Computed values

- anatase HfO2 (I41/amd): DFT-LDA volume of the unit cell 162.0 Å³, number of formula units Z 4, volume per atom 13.50 Å³
- HfAl3 (Fmmm): r²SCAN volume of the unit cell (16 atoms) 271.8 Å³
- Cd2SeTe (R3m): MACE-MPA-0+D3(BJ) (machine-learned potential) volume of the unit cell (hexagonal axes) 382.8 Å³, number of atoms in the cell 12
- KPtAu3C6N6 (P312, no. 149): r²SCAN volume of the unit cell (17 atoms) 310.9 Å³
- Ti2Rh2Co2ZnAl (Fmm2, no. 42): SevenNet-l3i5 (machine-learned potential) volume of the unit cell 862.9 Å³, number of atoms in the cell 64, volume per atom 13.48 Å³
- NdGd3V4O16 (C222): PBE+U volume of the unit cell (Z = 2) 694.6 Å³, volume per atom 14.47 Å³
- La4B6O15 (C2/c, no. 15): r²SCAN volume of the unit cell 1071 Å³, number of atoms in the cell 100
- AuCu2 (Immm, no. 71): EAM (force field) volume of the unit cell (6 atoms) 82.10 Å³, volume per atom 13.68 Å³